We ran DFT-HSE06 on B on Ga's site next to interstitial Li in wurtzite GaN [P63mc] and found that its binding energy of the complex for B_Ga^0 + Li_i^+ ⇌ (B_Ga–Li_i)^+ (positive = bound) is 0.21 eV.